Calculated properties

cubic MgBaGe in P213 by r²SCAN => electron density of states mass 1.8 m_e, effective density of conduction states at 300 K 6e+19 per cm³, distance to the next conduction band 0.00 eV, hole mass 0.64 m_e, hole density of states mass 2.2 m_e, effective density of valence states at 300 K 8.1e+19 per cm³
cubic FeKCs2Cl6 in Fm-3m by r2SCAN+U+rVV10 => electron density of states mass 23 m_e, effective density of conduction states at 300 K 2.8e+21 per cm³, distance to the next conduction band of its spin 0.00 eV, hole mass 4.6 m_e, hole density of states mass 12 m_e, effective density of valence states at 300 K 1e+21 per cm³
rhombohedral Sc7NiBr12 in R-3 by r2SCAN+rVV10 => electron density of states mass 3.8 m_e, effective density of conduction states at 300 K 1.9e+20 per cm³, distance to the next conduction band of its spin 0.02 eV, distance to the conduction bottom of the other spin 0.01 eV, hole mass 6.2 m_e, hole density of states mass 3.0 m_e
orthorhombic ScAsS in Pnma by r²SCAN => electron density of states mass 0.35 m_e, effective density of conduction states at 300 K 5.2e+18 per cm³, distance to the next conduction band 0.83 eV, hole mass 0.45 m_e, hole density of states mass 0.90 m_e, effective density of valence states at 300 K 2.1e+19 per cm³
orthorhombic ZnRa2P2 in Ibam by r2SCAN+rVV10 => electron density of states mass 0.53 m_e, effective density of conduction states at 300 K 9.6e+18 per cm³, distance to the next conduction band 0.13 eV, hole mass 0.50 m_e, hole density of states mass 2.5 m_e, effective density of valence states at 300 K 9.9e+19 per cm³
NaLiGe2Br6 in C2/c by r2SCAN+rVV10 => electron density of states mass 2.7 m_e, effective density of conduction states at 300 K 1.1e+20 per cm³, distance to the next conduction band 0.01 eV, hole mass 2.7 m_e, hole density of states mass 5.3 m_e, effective density of valence states at 300 K 3.1e+20 per cm³
FrTaTeO6 in P312 by r²SCAN => electron density of states mass 0.94 m_e, effective density of conduction states at 300 K 2.3e+19 per cm³, distance to the next conduction band 2.52 eV, hole mass 2.1 m_e, hole density of states mass 2.1 m_e, effective density of valence states at 300 K 7.9e+19 per cm³
C18H14F4N2O2 in P-1 by r2SCAN+rVV10 => electron density of states mass 6.6 m_e, effective density of conduction states at 300 K 4.2e+20 per cm³, distance to the next conduction band 0.20 eV, hole mass 15 m_e, hole density of states mass 13 m_e, effective density of valence states at 300 K 1.1e+21 per cm³
K2MgBr2Cl2 in I4/mmm by r2SCAN+rVV10 => electron density of states mass 0.38 m_e, effective density of conduction states at 300 K 5.8e+18 per cm³, distance to the next conduction band 0.83 eV, hole mass 2.3 m_e, hole density of states mass 4.9 m_e, effective density of valence states at 300 K 2.7e+20 per cm³
hexagonal PbK2O3 in P63/mcm by r²SCAN => electron density of states mass 0.41 m_e, effective density of conduction states at 300 K 6.6e+18 per cm³, distance to the next conduction band 0.57 eV, hole mass 10 m_e, hole density of states mass 21 m_e, effective density of valence states at 300 K 2.3e+21 per cm³
monoclinic CuTlCsCl4 in P21/m by r2SCAN+rVV10 => electron density of states mass 18 m_e, effective density of conduction states at 300 K 1.9e+21 per cm³, distance to the next conduction band of its spin 0.00 eV, hole mass 6.6 m_e, hole density of states mass 8.2 m_e, effective density of valence states at 300 K 5.9e+20 per cm³
tetragonal ZnK2CsH5 in I4/mcm by r²SCAN => electron density of states mass 1.6 m_e, effective density of conduction states at 300 K 5.3e+19 per cm³, distance to the next conduction band 0.00 eV, hole mass 1.1 m_e, hole density of states mass 1.4 m_e, effective density of valence states at 300 K 4.3e+19 per cm³
TlRuBrCl6 in P1 by r2SCAN+rVV10 => electron density of states mass 10 m_e, effective density of conduction states at 300 K 8.4e+20 per cm³, distance to the next conduction band of its spin 0.00 eV, hole mass 4.4 m_e, hole density of states mass 6.0 m_e, effective density of valence states at 300 K 3.7e+20 per cm³
hexagonal antiperovskite Ba3SbN in P63/mmc by r2SCAN+rVV10 => electron density of states mass 0.75 m_e, effective density of conduction states at 300 K 1.6e+19 per cm³, distance to the next conduction band 0.00 eV, hole mass 0.33 m_e, hole density of states mass 0.33 m_e, effective density of valence states at 300 K 4.8e+18 per cm³
Fr2VBr6 in I4/mmm by r2SCAN+U+rVV10 => electron density of states mass 1.3 m_e, effective density of conduction states at 300 K 3.6e+19 per cm³, distance to the next conduction band of its spin 0.22 eV, distance to the conduction bottom of the other spin 0.95 eV, hole mass 2.0 m_e, hole density of states mass 4.3 m_e
tetragonal Mo4UNa4O16 in I41/a by r2SCAN+U => electron density of states mass 14 m_e, effective density of conduction states at 300 K 1.4e+21 per cm³, distance to the next conduction band of its spin 0.00 eV, distance to the conduction bottom of the other spin 0.69 eV, hole density of states mass 14 m_e, effective density of valence states at 300 K 1.3e+21 per cm³
monoclinic PrSBr in P21/c by r2SCAN+rVV10 => electron density of states mass 1.3 m_e, effective density of conduction states at 300 K 3.9e+19 per cm³, distance to the next conduction band 0.08 eV, hole mass 1.1 m_e, hole density of states mass 5.7 m_e, effective density of valence states at 300 K 3.4e+20 per cm³
dissakisite-(La) (CaLaMgAl2Si3O13H) by r²SCAN => electron density of states mass 28 m_e, effective density of conduction states at 300 K 3.8e+21 per cm³, distance to the next conduction band 0.00 eV, hole mass 15 m_e, hole density of states mass 14 m_e, effective density of valence states at 300 K 1.3e+21 per cm³
SrCa2Te3 in Immm by r2SCAN+rVV10 => electron density of states mass 0.93 m_e, effective density of conduction states at 300 K 2.3e+19 per cm³, distance to the next conduction band 0.47 eV, hole mass 0.61 m_e, hole density of states mass 0.98 m_e, effective density of valence states at 300 K 2.4e+19 per cm³
rhombohedral CuSe3I in R-3m by r2SCAN+rVV10 => electron density of states mass 0.99 m_e, effective density of conduction states at 300 K 2.5e+19 per cm³, distance to the next conduction band 0.31 eV, hole mass 3.5 m_e, hole density of states mass 5.9 m_e, effective density of valence states at 300 K 3.6e+20 per cm³
tetragonal RhMnGeO6 in P42nm by r2SCAN+U => electron density of states mass 7.3 m_e, effective density of conduction states at 300 K 4.9e+20 per cm³, distance to the next conduction band of its spin 0.00 eV, distance to the conduction bottom of the other spin 1.07 eV, hole mass 3.1 m_e, hole density of states mass 5.6 m_e
rhombohedral Ti3VSb2P6O24 in R3 by r2SCAN+U => electron density of states mass 15 m_e, effective density of conduction states at 300 K 1.4e+21 per cm³, distance to the next conduction band of its spin 0.00 eV, distance to the conduction bottom of the other spin 0.08 eV, hole mass 33 m_e, hole density of states mass 15 m_e
monoclinic PaAgCl6 in C2/m by r2SCAN+rVV10 => electron density of states mass 38 m_e, effective density of conduction states at 300 K 6e+21 per cm³, distance to the next conduction band 0.20 eV, hole mass 1.6 m_e, hole mass within layers 1.2 m_e, hole density of states mass 3.5 m_e
Er2Te4O11 in C2/c by r²SCAN => electron density of states mass 5.0 m_e, effective density of conduction states at 300 K 2.8e+20 per cm³, distance to the next conduction band 0.00 eV, hole mass 2.4 m_e, hole density of states mass 2.9 m_e, effective density of valence states at 300 K 1.2e+20 per cm³